Computed values

cubic RbCdF3 by SevenNet-0 (machine-learned potential) => cell volume V (5 atoms) 91.59 Å³, volume per atom 18.32 Å³
orthorhombic SiGe9 [Imm2, no. 44] by PBEsol => cell volume V (20 atoms) 453.0 Å³
Y2TiN [Immm] by r2SCAN+rVV10 => cell volume V 167.0 Å³, number of formula units Z 2, volume per atom 20.88 Å³
monoclinic Y2Pd2Zn3 [C2/m, no. 12] by r²SCAN => cell volume V (14 atoms) 262.2 Å³